Simulation summary

1. LaAgAl4Ge2 (R-3m, No. 166): r²SCAN optical dielectric constant (real part, 633 nm) 13, imaginary part of the dielectric function at 633 nm 23
2. Ca3Pd3Ga2 (Cmcm): r²SCAN optical dielectric constant (real part, 633 nm) -9.9, imaginary part of the dielectric function at 633 nm 12
3. AgZnIn2 (Amm2, No. 38): r²SCAN optical dielectric constant (real part, 633 nm) -34, imaginary part of the dielectric function at 633 nm 22
4. BaCu2Zn (Pmmn, No. 59): r²SCAN optical dielectric constant (real part, 633 nm) -8.9, imaginary part of the dielectric function at 633 nm 12
5. Pd5Cu2Au (Immm, No. 71): r²SCAN optical dielectric constant (real part, 633 nm) -9.4, imaginary part of the dielectric function at 633 nm 21
6. Sc2IrSi (Amm2, No. 38): r²SCAN optical dielectric constant (real part, 633 nm) -10, imaginary part of the dielectric function at 633 nm 21
7. Y4AuZn3 (P4/mmm): r²SCAN optical dielectric constant (real part, 633 nm) -0.59, imaginary part of the dielectric function at 633 nm 15
8. BaHfCuAs3 (Cmcm, No. 63): r²SCAN optical dielectric constant (real part, 633 nm) 5.5, imaginary part of the dielectric function at 633 nm 8.9
9. LaCuSn3 (Cmmm): r²SCAN optical dielectric constant (real part, 633 nm) -0.02, imaginary part of the dielectric function at 633 nm 20
10. NdRhIn (P-62m, No. 189): r²SCAN optical dielectric constant (real part, 633 nm) 2.7, imaginary part of the dielectric function at 633 nm 17
11. Y2Pd5Cu (Pbam): r²SCAN optical dielectric constant (real part, 633 nm) 14, imaginary part of the dielectric function at 633 nm 25
12. CaAuZn (Imm2): r²SCAN optical dielectric constant (real part, 633 nm) -7.4, imaginary part of the dielectric function at 633 nm 16
13. Pd6Ag2S (Fm-3m): r²SCAN optical dielectric constant (real part, 633 nm) 0.61, imaginary part of the dielectric function at 633 nm 12
14. Sc3Sn7 (Cmmm, No. 65): r²SCAN optical dielectric constant (real part, 633 nm) -9.7, imaginary part of the dielectric function at 633 nm 29
15. Zr3PtGa3 (C2/m): r²SCAN optical dielectric constant (real part, 633 nm) 0.95, imaginary part of the dielectric function at 633 nm 19
16. CaPdPt2Si2 (P-3m1, No. 164): r²SCAN optical dielectric constant (real part, 633 nm) -6.1, imaginary part of the dielectric function at 633 nm 11